| Compound | Symmetry | Theory | Result |
|---|---|---|---|
| tetragonal CaRuAsF | #129 | r2SCAN | electron-phonon coupling parameter λ_ep 0.19; relative contribution of the three lowest phonon branches to λ 36 %; critical temperature for superconductivity 0.00 K; superconducting Tc from anisotropic theory 0.00 K; electronic specific heat coefficient γ including electron-phonon enhancement 2.6 mJ/(K² mol of formula units); total density of states at E_F (spin up + spin down) 0.23 per eV per atom |
| Sc4Ru7Ge6 | Im-3m | r2SCAN | electron-phonon coupling parameter λ_ep 0.37; relative contribution of the three lowest phonon branches to λ 9 %; critical temperature for superconductivity 0.17 K; superconducting Tc from anisotropic theory 0.16 K; critical temperature T_c estimated with McMillan's equation 0.19 K; Allen–Dynes T_c 0.19 K |